DFT results

At the r2SCAN level, InMg₃Pt₂ in Fd3̄m shows an unsigned quadrupole coupling constant (QCC) of In of 122 MHz and a maximum indium nuclear quadrupole resonance (NQR) frequency of 20.3 MHz.